DFT results

Formula	Symmetry	Theory	Result
cubic intermetallic Co2WAl	Fm-3m, no. 225	r2SCAN	cell volume 201.4 Å³; number of formula units Z 4; volume per atom 12.59 Å³
cubic Sc6Ga2N (scandium gallium nitride)	Fm-3m, no. 225	PBEsol	cell volume (Z = 4) 655.9 Å³; volume per atom 18.22 Å³